Simulation summary

| crystal | space group | theory | remark | result |
|---|---|---|---|---|
| CrOs3 | Pm-3m | DFT-r2SCAN | - | largest atomic moment 1.95 μB; magnetisation 0.00 T; size of the spin polarisation at Fermi level 0.00 %; lead of parallel spins over the best other order -34.9 meV per magnetic atom |
| Ca3InO | Pm-3m | DFT-r2SCAN | the magnetic order is undecided | largest atomic moment 0.11 μB; magnetisation 0.03 T; size of the spin polarisation at Fermi level 9 % |